First-principles data

Rb4Mg3H10 (Cmce), Sc on Mg's site, site 8f at 0 0.12 0.84 by r²SCAN with HSE06 band edges → E_ZPL (hole capture, initial charge 0) 2.86 eV, Franck–Condon shift for hole capture at charge 0 0.71 eV, mean phonon energy of the q → q + 1 hole-capture transition with q = 0 123 meV, classical barrier for nonradiative hole capture in charge state 0 1.61 eV, emission peak energy for radiative hole capture in charge state 0 2.15 eV, photoluminescence linewidth at 300 K for recombination of a valence-band hole with the defect in charge state 0 0.71 eV
P-4m2 Si3Ge(112) [diamond structure (110)] on I-42d CuInS2(110) by r²SCAN+rVV10 with dielectric-dependent hybrid r²SCAN band edges (remark: not checked against measurements) → VBO (film − the substrate) 0.62 eV, CBO (film − the substrate) 0.26 eV